Th2O2Te (I4/mmm); r²SCAN+rVV10; cell volume V (10 atoms) 205.5 Å³
tetragonal IrPtCuAl₆ (P4mm, tetragonal); GGA-PBEsol; cell volume V (Z = 1) 150.9 Å³
monoclinic ScGa (P2₁/m, monoclinic); HSE; cell volume V 80.46 Å³; number of formula units Z 2
rhombohedral In₃AlSb₂As₂ (R3m, rhombohedral); MACE-MPA-0 (machine-learned potential); cell volume V (hexagonal axes) 745.1 Å³; number of atoms in the cell 24
tetragonal Zn₂SnTe₄ (I4̄2m, tetragonal); PBE0; cell volume V (Z = 2) 455.7 Å³
trigonal Tl₂S (P31m, trigonal); rev-vdW-DF2; cell volume V (Z = 3) 270.4 Å³
VMoPd (P4/nmm); rMS-RPBEl; cell volume V 87.69 Å³; number of formula units Z 2
cubic Ti₃In (Pm3̄m, cubic); DFT-LDA; cell volume V 66.72 Å³; number of atoms in the cell 4; volume per atom 16.68 Å³
AgBi2Te4 (P-3m1); r²SCAN+rVV10; cell volume V (14 atoms) 456.4 Å³
BaCa (P4/mmm); HSE; cell volume V 112.2 Å³; number of formula units Z 1
TiMoC (P3m1); PET-OMat-S (machine-learned potential); cell volume V (Z = 1) 38.04 Å³
C49 TiSi₂ (Cmcm, orthorhombic); PET-OMat-S (machine-learned potential); cell volume V (12 atoms) 172.7 Å³; volume per atom 14.39 Å³
monoclinic Na₂ThBrCl₅ (Cm, monoclinic); r²SCAN+D3(BJ)-ATM; cell volume V (Z = 2) 531.6 Å³
orthorhombic TiAuZnGa (Pmmm, orthorhombic); r²SCAN+SOC; cell volume V (Z = 1) 62.25 Å³
tetragonal Ba₄O₂TeSe (P4mm, tetragonal); r²SCAN+rVV10; cell volume V 243.3 Å³; number of atoms in the cell 8
monoclinic Ag₃AmF₈ (C2/m, monoclinic); r²SCAN; cell volume V (24 atoms) 351.1 Å³; volume per atom 14.63 Å³
trigonal HfSn₂S₆ (P3̄1m, trigonal); rev-vdW-DF2; cell volume V 207.5 Å³; number of formula units Z 1
trigonal Ca₂YS₃ (P3̄m1, trigonal); SCAN+rVV10; cell volume V (Z = 1) 132.3 Å³
tetragonal LiNbO₃ (P4/mbm, tetragonal); SCAN; cell volume V 115.6 Å³; number of formula units Z 2
orthorhombic Li₅MnN₄ (Pmmn, orthorhombic); r²SCAN; cell volume V (Z = 2) 195.6 Å³
monoclinic Rb₃PuBr₆ (P2₁/c, monoclinic); r²SCAN+U; cell volume V (Z = 2) 813.4 Å³
orthorhombic Ca₂Ag₄Sn₃Ge (Amm2, orthorhombic); PET-OMat-S (machine-learned potential); cell volume V (20 atoms) 485.0 Å³
Ca4N2ClI (R-3m); DFT-LDA; cell volume V (hexagonal axes) 472.8 Å³; number of formula units Z 3
K4BiPCl12 (R-3m); MACE-MPA-0 (machine-learned potential); cell volume V (hexagonal axes) 1692 Å³; number of formula units Z 3
Ba3Mg2Hf3Bi10 (Amm2); PET-OMat-S (machine-learned potential); cell volume V (36 atoms) 1113 Å³; volume per atom 30.93 Å³
hexagonal InAl₂C (P6₃/mmc, hexagonal); GGA-PBEsol; cell volume V (Z = 2) 117.6 Å³
AgVO2(IO3)2 (Pccn); SCAN; cell volume V 2644 Å³; number of formula units Z 16
trigonal B₄N₃As (P3m1, trigonal); GGA-PBEsol; cell volume V 59.63 Å³; number of atoms in the cell 8; volume per atom 7.454 Å³
monoclinic TlAgHgSe₃ (Cm, monoclinic); r²SCAN+rVV10; cell volume V 345.8 Å³; number of formula units Z 2; volume per atom 28.82 Å³
Li2GeCl6 (R-3); r²SCAN; cell volume V (hexagonal axes) 598.6 Å³; number of atoms in the cell 27
Sc4P3Bi (Pm-3m); GGA-PBEsol; cell volume V (Z = 1) 161.6 Å³; volume per atom 20.21 Å³
Sn (P6/mmm); SOGGA; cell volume V (1 atom) 26.31 Å³